{"compound": "tetragonal BaCu₂O₂", "space_group": "I4₁/amd, No. 141", "method": "r2SCAN with HSE06 band edges", "n-type doping limit below the CBM [eV]": 1.03}